When hexagonal AgCdCO₃H (space group P6̄m2, no. 187) is calculated with vdW-DF-cx, the volume is 12.0 Å³/atom.
When monoclinic Ca₂Li₃S₆Ta (space group C2/m, no. 12) is calculated with r²SCAN shifted to the HSE06 gap, the calculated onset above band gap is 0.35 eV, the onset of direct absorption at 10 per μm is 2.82 eV, the direct absorption at 589 nm is 0.00 per μm and the efficiency of an ideal solar cell 0.5 μm thick by direct absorption is 8.9 %.
When TiRe on InGaAs2(001) is calculated with DFT (r2SCAN), the interface energy is 0.07 J/m².
When tetragonal InMn₂Rh₃ (space group P4/mmm, no. 123) (-0.8% axial strain in the [001] direction) is calculated with DFT-PBEsol, the net moment is 1.37 μB/atom.
When monoclinic BrF₂HPb (space group P2₁/m, no. 11) is calculated with DFT (r2SCAN), the volume is 16.8 Å³/atom.
We ran r²SCAN+rVV10 with HSE06 band edges on TiS₃ monolayer in contact with Co(0001) (remark: the sheet didn't stay whole; this method failed a lab check: a barrier's change between two contacts, against spectra) and found that its electron barrier is 0.143 eV and its hole barrier is 0.972 eV.
When hexagonal AuC₂Hf₄Sb (space group P6̄m2, no. 187) is calculated with DFT (r2SCAN), the interband ε2 (3 eV) is 9.6 and the interband ε2 (5 eV) is 9.7.
We ran DFT (r2SCAN) on Au2ZnGeS4 (space group I-42m) and found that its lowest optical phonon at the zone centre (negative if imaginary) is -57.34 cm⁻¹.
We ran DFT (r2SCAN) on tetragonal AuMn₇N₂ (space group P4/mmm, no. 123) (remark: metallic, and in good metals electrons carry most of the heat) and found that its bulk over shear modulus is 1.49, its longitudinal sound speed is 5.75 km/s, its transverse sound speed is 3.42 km/s, its mean sound speed is 3.79 km/s, its Debye temperature is 483 K and its minimum lattice thermal conductivity is 1.3 W/(m K).
When hexagonal NbSc₂Zn₆ (space group P6/mmm, no. 191) is calculated with DFT (r2SCAN), the states at the Fermi level is 0.51 per eV per atom.
When monoclinic MnS₆Ta₂ (space group C2/m, no. 12) is calculated with r²SCAN+rVV10, the largest spin moment within a sphere is 3.12 μB.
When monoclinic Ca₃FeMn₇O₂₄Sr₅ (space group Cm, no. 8) is calculated with hybrid DFT (HSE06), the calculated band gap is 0.00 eV.
When trigonal Mn₆N (space group P3̄1m, no. 162) is calculated with TM, the volume is 9.8 Å³/atom.
When Sc2InTe2S2 (space group C2/m) is calculated with RPA@r²SCAN (remark: doubtful: it includes the strain energy of another functional's geometry), the energy of formation is -1.34 eV/atom.
We ran DFT (r2SCAN) on hexagonal Al₂HfPd₄Y (space group P6̄m2, no. 187) and found that its permittivity at 633 nm (ε1) is -2.5 and its permittivity at 633 nm (ε2) is 9.1.
We ran r²SCAN+rVV10 shifted to the HSE06 gap on monoclinic CsFS₂Th (space group P2₁/m, no. 11) and found that its refractive index at 589 nm (along a) is 1.92, its refractive index at 589 nm (perpendicular to the ab plane) is 2.06 and its refractive index at 589 nm (along b) is 2.19.